Simulation summary

1. NdP5 (P21/m): r2SCAN meta-GGA (remark: 4f levels left out) gap slope with pressure -28.9 meV/GPa, calculated gap slope with log volume 1.75 eV, calculated least direct gap slope with log volume 1.27 eV, hydrostatic bulk modulus 60.6 GPa